First-principles data

crystal & space group & method & result \\
\hline
Sr$_{2}$Ag & Pnma, #62 & DFT (PBEsol) & unit-cell volume (12 atoms) 434.8 Å³ \\
K$_{2}$Ba & P6$_{3}$/mmc, #194 & r²SCAN+rVV10 & unit-cell volume 429.1 Å³; number of formula units Z 2 \\
Ni3Au & P63/mmc & mBEEF & unit-cell volume 98.05 Å³; number of formula units Z 2 \\
ordered Sn$_{0.1}$Si$_{0.4}$Ge$_{0.5}$ & I$\bar{4}$m2, #119 & DFT (PBE) & unit-cell volume (20 atoms) 467.5 Å³ \\
ordered Sb$_{2}$Te$_{1.5}$Se$_{1.5}$ & Cm, #8 & optB86b-vdW & unit-cell volume 597.8 Å³; number of atoms in the cell 20 \\
ScTiCN & R3m, #160 & PET-OMAD-S (machine-learned potential) & unit-cell volume (hexagonal axes) 126.6 Å³; number of atoms in the cell 12; volume per atom 10.55 Å³ \\
MnFe$_{7}$C & I$\bar{4}$m2, #119 & r2SCAN meta-GGA & unit-cell volume 203.6 Å³; number of atoms in the cell 18 \\
AcVO$_{4}$ & I4$_{1}$/a, #88 & r2SCAN meta-GGA & unit-cell volume (Z = 4) 347.0 Å³ \\
NaIrS$_{2}$ & R$\bar{3}$m, #166 & WC & unit-cell volume (hexagonal axes, 12 atoms) 211.7 Å³ \\
AuCuIn & Cmcm, #63 & PET-MAD-S 1.6 (machine-learned potential) & unit-cell volume 205.1 Å³; number of atoms in the cell 12 \\
NaTl-type NaIn & - & PBE+D3(BJ) & unit-cell volume (16 atoms) 381.5 Å³; volume per atom 23.84 Å³ \\
ordered In$_{0.5}$Ga$_{0.5}$As$_{0.5}$Sb$_{0.5}$ & P222$_{1}$, #17 & PET-MAD-S 1.6 (machine-learned potential) & unit-cell volume 228.9 Å³; number of atoms in the cell 8 \\